DFT results

1. Zr₆PtSn₂ (P-62m): r²SCAN bulk elastic modulus 120 GPa
2. RbCd(CO₃)F (P-6c2): r²SCAN shortest C–O bond length 1.29 angstrom, shortest Cd–O bond length 2.24 angstrom, shortest Cd–F bond length 2.27 angstrom, shortest Rb–O bond length 2.92 angstrom
3. Fm-3m VN(100)/P6₃mc MgTe(10-10) interface: r²SCAN+rVV10 closest atomic contact across the interface 2.13 angstrom, interfacial dipole shift -1.19 eV
4. L10 MnIr (P4/mmm): r²SCAN mean coefficient of linear thermal expansion at 100 K 5.8 ppm/K, mean coefficient of linear thermal expansion at 200 K 8.4 ppm/K, mean coefficient of linear thermal expansion at 300 K 9.1 ppm/K, mean coefficient of linear thermal expansion at 400 K 9.4 ppm/K, mean coefficient of linear thermal expansion at 500 K 9.6 ppm/K, mean coefficient of linear thermal expansion at 700 K 9.9 ppm/K
5. Sc₄Ru₂CuIn (R-3m): r²SCAN electronic density of states at the Fermi level N(EF) 0.53 per eV per atom
6. Nb2Mo3 (C2/m): r²SCAN length of lattice vector a 13.15 angstrom, unit cell dimension b 4.529 angstrom, unit-cell edge length c 2.794 angstrom, theoretical density 9.541 g/cc, mean NN distance 2.717 angstrom, conventional unit cell angle β 97.92 deg
7. C2/c Ta₂O₅(100)/Cmc2₁ Gd₃GaO₆(110) heterostructure: r²SCAN+rVV10 with HSE06 band edges (remark: 4f levels left out) valence-band edge of Ta₂O₅ above that of Gd₃GaO₆ -1.25 eV, conduction-band edge of Ta₂O₅ above that of Gd₃GaO₆ -1.89 eV
8. TiV(PO₄)₃ (R3c): r²SCAN + SOC SOC-induced valence-band spin splitting 0.00 meV, conduction-band spin splitting 0.00 meV
9. HgS2O7 (P21/c): r²SCAN shifted to the HSE06 gap zero-frequency electronic refractive index 1.68, optical permittivity ε_opt 2.83, index of refraction n for 589 nm light 1.70, zero-frequency electronic birefringence Δn(0) 0.017, Δn at 589 nm 0.018, Abbe number (νd) 47
10. Ba₂NiAgAs₂ (P-6m2): GGA-PBEsol frequency of the lowest Γ-point optical mode (negative values denote imaginary frequencies) 64.36 1/cm
11. ordered CdTe₀.₅S₀.₅Se₂ (C2/m), 1/1 SL: GGA-PBEsol cell volume per atom 23.9 Å³/atom
12. Rb₂InGe₄As₇ (Cm): r²SCAN theoretical density 4.54 g/cc, decomposition energy (negative if stable) 37 meV/atom, cohesion energy 3.09 eV/atom, total density of states (TDOS) at EF 0.08 per eV per atom
13. Ag₂BiSnSe₄ (R3m), Mössbauer hyperfine parameters of 119Sn: r²SCAN Sn IS vs. CaSnO₃ or SnO₂ 3.35 mm/s, quadrupole splitting ΔEQ of Sn -0.07 mm/s, electric field gradient Vzz at Sn 0.90 ×10²¹ V/m², EFG asymmetry (Sn) 0.00
14. Ba₂BiVO₆ (Cmc2₁), p-type transport: r²SCAN + SOC (remark: The holes are so heavy that they may hop rather than move in bands, which the calculation assumes) maximum power factor divided by relaxation time at 300 K 7.6 ×10¹⁰ W/(m K² s), maximum power factor divided by relaxation time at 600 K 12 ×10¹⁰ W/(m K² s), maximum power factor divided by relaxation time at 900 K 15 ×10¹⁰ W/(m K² s)
15. Sc₄C₂Sb (Cmcm): r²SCAN occupied Sb 5p band center relative to the Fermi level -3.18 eV
16. Hf₂CO (P4/nmm): LAK (remark: doubtful: it relaxed to a cell whose proportions differ from the given one's by over 8%) calculated band gap Eg 0.00 eV
17. hexagonal Na₃P (P6₃/mmc): r²SCAN highest LO frequency of the IR-active modes 275 1/cm
18. ScBr₃ (R-3): HSE calculated monolayer bandgap Eg 4.35 eV
19. CaAuZn₂Si (I4mm), -2.4% [100] uniaxial strain: HISS frequency of the lowest Γ-point optical mode (negative values denote imaginary frequencies) 95.09 1/cm
20. BaCo2(PO4)2 (P-3): r²SCAN+U elastic stiffness constant C15 -3.0 GPa
21. Sc₄As₃S (Cmmm): GGA-PBEsol density of electronic states g(E) within roughly 0.2 eV on either side of the Fermi level 0.234 states/eV per atom, GH 63.58 GPa, Young's modulus (Voigt–Reuss–Hill average) 156.2 GPa, Voigt-Reuss-Hill Poisson ratio ν_VRH 0.229, longitudinal acoustic velocity (polycrystalline average) 6.178 km s⁻¹, shear sound speed (polycrystalline) 3.664 km s⁻¹
22. CaY₂S₄ (Pnma), Y-site vacancy, Wyck. 4c, x/a = 0.39, y/b = 0.25, z/c = 0.92: r²SCAN with HSE06 band edges (remark: further charges may be stable) (2-/3-) thermodynamic transition level above the valence band edge 1.21 eV, (2-/3-) thermodynamic transition level below the conduction band edge 1.26 eV
23. Nb₆MoPt (I4/mmm): r²SCAN volume-normalized absorption cross section of a small nanosphere in water (400–700 nm) 11 μm²/μm³, volume-normalized absorption cross section of a small nanosphere in water (700–1350 nm) 3.0 μm²/μm³
24. Sn₅Se₄ (P2₁/c), P at an interstitial site: a hydrogen-like model (on r²SCAN+rVV10's band mass) (remark: a hydrogen-like estimate) defect acceptor level above the valence band edge 0.00 eV, depth of the defect's deepest level from the nearer band edge 0.00 eV